We ran r2SCAN meta-GGA on SrCaGa4O8 (Imm2, no. 44) and found that its per-axis rms displacement of Sr atoms from equilibrium at 298 K is 0.113 Å, its per-axis rms displacement of Ca atoms from equilibrium at 298 K is 0.090 Å, its per-axis rms displacement of Ga atoms from equilibrium at 298 K is 0.079 Å and its per-axis rms displacement of O atoms from equilibrium at 298 K is 0.110 Å.
We ran r2SCAN meta-GGA on Ti2Ge3Si (C222_1, no. 20) and found that its per-axis rms displacement of Ti atoms from equilibrium at 298 K is 0.062 Å, its per-axis rms displacement of Ge atoms from equilibrium at 298 K is 0.073 Å and its per-axis rms displacement of Si atoms from equilibrium at 298 K is 0.078 Å.
We ran r2SCAN+U on Sr3Mn2FeO9 (P-3m1, no. 164) and found that its per-axis rms displacement of Sr atoms from equilibrium at 298 K is 0.076 Å, its per-axis rms displacement of Mn atoms from equilibrium at 298 K is 0.052 Å, its per-axis rms displacement of Fe atoms from equilibrium at 298 K is 0.058 Å and its per-axis rms displacement of O atoms from equilibrium at 298 K is 0.083 Å.
When YInTeO6 (P-31c, no. 163) is calculated with r2SCAN meta-GGA, the per-axis rms displacement of Y atoms from equilibrium at 298 K is 0.068 Å, the per-axis rms displacement of In atoms from equilibrium at 298 K is 0.071 Å, the per-axis rms displacement of Te atoms from equilibrium at 298 K is 0.056 Å and the per-axis rms displacement of O atoms from equilibrium at 298 K is 0.080 Å.
When CoRu7 (P-6m2, no. 187) is calculated with r2SCAN meta-GGA, the per-axis rms displacement of Co atoms from equilibrium at 298 K is 0.060 Å and the per-axis rms displacement of Ru atoms from equilibrium at 298 K is 0.051 Å.
When TiPd4Al5 (P4/mmm, no. 123) is calculated with r2SCAN meta-GGA, the per-axis rms displacement of Ti atoms from equilibrium at 298 K is 0.072 Å, the per-axis rms displacement of Pd atoms from equilibrium at 298 K is 0.089 Å and the per-axis rms displacement of Al atoms from equilibrium at 298 K is 0.080 Å.
When K2LaCl5 (Pnma, no. 62) is calculated with r2SCAN+rVV10, the per-axis rms displacement of K atoms from equilibrium at 298 K is 0.153 Å, the per-axis rms displacement of La atoms from equilibrium at 298 K is 0.115 Å and the per-axis rms displacement of Cl atoms from equilibrium at 298 K is 0.142 Å.
We ran r2SCAN meta-GGA on Mg2B25 (P-4n2, no. 118) and found that its per-axis rms displacement of Mg atoms from equilibrium at 298 K is 0.084 Å and its per-axis rms displacement of B atoms from equilibrium at 298 K is 0.058 Å.
We ran r2SCAN+rVV10 on Mg2Al2Te2Se3 (P-3m1) and found that its per-axis rms displacement of Mg atoms from equilibrium at 298 K is 0.127 Å, its per-axis rms displacement of Al atoms from equilibrium at 298 K is 0.113 Å, its per-axis rms displacement of Te atoms from equilibrium at 298 K is 0.111 Å and its per-axis rms displacement of Se atoms from equilibrium at 298 K is 0.113 Å.
We ran r2SCAN meta-GGA on V3GaN (Cmcm) and found that its per-axis rms displacement of V atoms from equilibrium at 298 K is 0.068 Å, its per-axis rms displacement of Ga atoms from equilibrium at 298 K is 0.071 Å and its per-axis rms displacement of N atoms from equilibrium at 298 K is 0.066 Å.
When CoCr2Se3S (Cm, no. 8) is calculated with r2SCAN meta-GGA, the per-axis rms displacement of Co atoms from equilibrium at 298 K is 0.102 Å, the per-axis rms displacement of Cr atoms from equilibrium at 298 K is 0.078 Å, the per-axis rms displacement of Se atoms from equilibrium at 298 K is 0.078 Å and the per-axis rms displacement of S atoms from equilibrium at 298 K is 0.080 Å.
We ran r2SCAN meta-GGA on Tb3CuSnS7 (P63) and found that its per-axis rms displacement of Tb atoms from equilibrium at 298 K is 0.098 Å, its per-axis rms displacement of Cu atoms from equilibrium at 298 K is 0.125 Å, its per-axis rms displacement of Sn atoms from equilibrium at 298 K is 0.092 Å and its per-axis rms displacement of S atoms from equilibrium at 298 K is 0.096 Å.
We ran r2SCAN+rVV10 on VO(PO4) (P4/n, no. 85) and found that its per-axis rms displacement of V atoms from equilibrium at 298 K is 0.073 Å, its per-axis rms displacement of P atoms from equilibrium at 298 K is 0.074 Å and its per-axis rms displacement of O atoms from equilibrium at 298 K is 0.097 Å.
When BaSm2O4 (Pnma, no. 62) is calculated with r2SCAN meta-GGA, the per-axis rms displacement of Ba atoms from equilibrium at 298 K is 0.085 Å, the per-axis rms displacement of Sm atoms from equilibrium at 298 K is 0.069 Å and the per-axis rms displacement of O atoms from equilibrium at 298 K is 0.087 Å.
We ran r2SCAN meta-GGA on ThCr2Si2-type SrCo2Si2 (I4/mmm) and found that its per-axis rms displacement of Sr atoms from equilibrium at 298 K is 0.080 Å, its per-axis rms displacement of Co atoms from equilibrium at 298 K is 0.071 Å and its per-axis rms displacement of Si atoms from equilibrium at 298 K is 0.080 Å.